With HSE06, we obtain for Fe3Sb4O6F6 (space group R3m) a calculated VBM–CBM gap of 1.84 eV.

With HSE06, we obtain for SrGa2O4 (space group P2_1/c) a calculated VBM–CBM gap of 4.53 eV. As measured, SrGa2O4 (phase not stated) has an optical gap of 4.7 eV (optical absorption).

With HSE06, we obtain for Cs3USe4 (space group P2/c) a calculated VBM–CBM gap of 1.98 eV.

With PBEsol, we obtain for Hg2Cd2S2TeSe (space group R3m) (1 + 1 superlattice) a calculated VBM–CBM gap of 0.00 eV.

With HISS, we obtain for RhZnSn (space group F-43m) a calculated VBM–CBM gap of 0.00 eV.

With r2SCAN, we obtain for Ni2CuAl (space group P2/m) a calculated VBM–CBM gap of 0.00 eV.

Calculations on BaZnO2 (space group Cmcm) with PBEsol yield a calculated VBM–CBM gap of 2.24 eV.

With r2SCAN, we obtain for VPd9Cu2 (space group P4/mmm) a calculated VBM–CBM gap of 0.00 eV.

With PBEsol+SOC, we obtain for HfTiRu2 (space group Fm-3m) (+2.4% biaxial strain in the (001) plane) a calculated VBM–CBM gap of 0.00 eV.

With HSE06, we obtain for ScAsO3 (space group R3m) a calculated VBM–CBM gap of 5.68 eV.

Calculations on Ga6BAs7 (space group R3m) with HSE06 yield a calculated VBM–CBM gap of 0.65 eV.

With HSE06, we obtain for NiTa2O6 (space group Cmmm) (remark: not the ground state) a calculated VBM–CBM gap of 2.98 eV.